| formula | symmetry | functional | result |
|---|---|---|---|
| S2Sc2Se | #71 | GW (G0W0 from r²SCAN) | calculated band gap 2.58 eV |
| olivine-type AsCdLiO4 | - | r²SCAN+rVV10 | shear modulus G 34 GPa; E 90 GPa |
| Ru6Sc5V | #65 | r²SCAN | zz component of the V electric-field-gradient tensor in its principal axis system 0.54 ×10²¹ V/m²; quadrupole asymmetry parameter for vanadium 0.69; modulus of the vanadium nuclear quadrupole coupling e²Qq/h 0.682 MHz; highest-frequency V NQR line 0.139 MHz |
| BaF8Na2W | #2 | r²SCAN+U | absolute local spin moment on W including SOC 0.89 μ_B |